First-principles data

r2SCAN meta-GGA predicts that trigonal Li2BaMg(PO4)2 [P-3, #147] has a specific isochoric heat capacity c_v at T = 298 K of 0.644 J/g·K.
HSE06 hybrid DFT predicts that a neutral missing tantalum atom (site 1 of 2) in tetragonal Ta2MoAlN2 [P4/nmm, #129] (calculated in a cell of 48 atoms) has a N(E) within ~0.4 eV of E_F of 0.243 states/eV per atom.
HSE06+D3 predicts that cubic beryllium antimonide [Ia-3, #206] (spin polarisation off) has a heat of formation of 0.32 eV per atom.
r2SCAN meta-GGA gives a freestanding sheet of WMo2ReS8 (uniaxial ε = +2% along the shortest lattice translation) an a of 3.306 angstrom, a lattice constant b of 10.97 angstrom, a mean distance to the closest neighbouring atom of 2.390 angstrom, a thickness between the outermost atoms of 3.072 angstrom, a min. S–1NN distance of 2.374 angstrom and a longest S–X distance (X = first-shell neighbor) of 2.427 angstrom.
r2SCAN meta-GGA predicts that orthorhombic Eu2SiN3 [Cmce, #64] has an ω_p of 1.00 eV, a Fermi velocity v_F (rms) of 0.79 ×10⁵ m/s, an interconnect figure of merit ρλ of 42.4 ×10⁻¹⁶ Ω m², a plasma frequency along the direction where it is lowest of 0.70 eV, a ħω_p (max) of 1.40 eV and a resistivity scaling figure of merit ρλ for the best axis of 23.2 ×10⁻¹⁶ Ω m².
r2SCAN+U shifted to the HSE06 gap gives trigonal YCrSeO6 [P-31c, #163] a long-wavelength refractive index of 1.98, a high-frequency relative permittivity of 3.94, a refractive index n (λ = 589 nm) of 2.03, a double refraction at long wavelengths of 0.103, a birefringence at 589 nm of 0.120 and an Abbe number (ν_d) of 33.
r2SCAN meta-GGA predicts that ZnS [P3m1] has a heat of formation of -0.98 eV per atom. In the lab, ZnS (phase not stated) shows a formation enthalpy of -206 kJ/mol, or -1.07 eV/atom (298 K).
r2SCAN meta-GGA predicts that monoclinic Lu5Ru2O12 [C2/m, #12] has a hole mass along the b-axis of 8.8 mₑ and an a-axis hole mass m_h,a of 9.5 mₑ.
r2SCAN meta-GGA predicts that monoclinic Ba3Sr4Au2 [C2/m, #12] has a total magnetic moment per atom of 0.06 μB per atom.
r2SCAN+rVV10 gives monoclinic AlNbMoO7 [P21/c, #14] (spin polarisation off) a heat of formation of -2.65 eV per atom.
r2SCAN meta-GGA predicts that Co3Si [Pm-3m] has an a of 3.515 angstrom, a calculated density of 7.832 g cm⁻³, a mean distance to the closest neighbouring atom of 2.486 angstrom and an average bond length from Si to its 12 closest atoms of 2.486 angstrom.
r2SCAN+DMFT at 600 K with a fixed double counting, paramagnetic predicts that tetragonal LaYCo4B4 [P4/mmm, #123] (double counting: fixed, bands: r2scan, kelvin: 600) has a calculated paramagnetic-phase band gap from dynamical mean-field theory of 0.0 eV, a ratio of the DMFT effective mass to the band mass of 1.13, a Sommerfeld coefficient γ per formula unit from DMFT of 10.5 mJ/(mol K²), a largest dynamically screened local magnetic moment along a single axis in the paramagnetic phase (DMFT) of 0.03 μB and a largest unscreened (instantaneous) local moment along one axis within DMFT of 1.38 μB.
the study of a defect (r2SCAN, along one configuration coordinate) gives sulfur-site phosphorus in monoclinic calcium gallium sulfide [P21/c, #14] a defect luminescence FWHM at 300 K of 0.39 eV and a defect Huang-Rhys factor S of 14.3.
r2SCAN meta-GGA predicts that cubic AcPtAl [P213, #198] has a calculated density of 9.68 g cm⁻³, a formation energy with respect to competing phases of -47 meV per atom, a cohesive energy of 5.38 eV per atom and a density of states at the Fermi level of 0.33 per eV per atom.
r2SCAN-L gives orthorhombic Ti2BN [Cmcm, #63] (+3% uniaxial deformation along [010]) a N(E) within ~0.2 eV of E_F of 0.393 states/eV per atom.
r2SCAN meta-GGA gives orthorhombic Mn3Pd3Au2 [Pmmm, #47] an unsigned on-site spin magnetic moment (Mn, w/ SOC) of 4.19 μB and a total spin magnetic moment with spin-orbit coupling of 4.91 μB per formula unit.
r2SCAN+SOC gives free holes in hexagonal KAs4O6(N3) [P6/mmm, #191] a thermoelectric power (TEP) at 300 K with doping of 1e+18 per cubic centimetre of 696 μV K⁻¹, a thermoelectric power (TEP) at 300 K with doping of 1e+19 per cubic centimetre of 497 μV K⁻¹, a thermoelectric power (TEP) at 300 K with doping of 1e+20 per cubic centimetre of 301 μV K⁻¹ and a thermoelectric power (TEP) at 300 K with doping of 1e+21 per cubic centimetre of 114 μV K⁻¹.
r2SCAN+SOC predicts that tetragonal MnFeCo2 [P4/mmm, #123] has a magnetic anisotropy energy density of -0.071 MJ/m³, an E_MCA of -0.0051 meV per magnetic atom and a net spin magnetization of 2.33 T.
r2SCAN meta-GGA predicts that orthorhombic NbMoCo3Al3 [Pmm2, #25] has a calculated energy gap of 0.00 eV.
r2SCAN meta-GGA gives orthorhombic RbPd4As2 [Cmmm, #65] a V/N of 21.1 Å^3/atom.
spline MEAM (force field) predicts that omega-titanium (+1.2% uniaxial deformation along [1-100]) has a lowest zone-centre optic mode frequency (negative when imaginary) of 130.2 cm-1.
r2SCAN+rVV10 predicts that SrCd2Cl6 [P-31m] has a heat of formation of -1.90 eV per atom.
r2SCAN meta-GGA gives tetragonal Zr2Ni9Sn [P4/mmm, #123] a zirconium 4d density of states at the Fermi energy per eV per zirconium atom of 0.098, a nickel 3d density of states at the Fermi energy per eV per nickel atom of 0.12, a tin 5s density of states at the Fermi energy per eV per tin atom of 0.015 and a tin 5p density of states at the Fermi energy per eV per tin atom of 0.27.
r2SCAN meta-GGA gives CaCd2F6 [P42/mnm] a principal component of the electric field gradient at the calcium site of 2.51 ×10²¹ V/m², a Ca-site field-gradient asymmetry parameter of 0.33, an unsigned quadrupole coupling constant (QCC) of Ca of 2.47 MHz, a highest pure quadrupole resonance frequency of calcium of 0.524 MHz, a principal component of the electric field gradient at the cadmium site of 5.63 ×10²¹ V/m² and a Cd-site field-gradient asymmetry parameter of 0.21.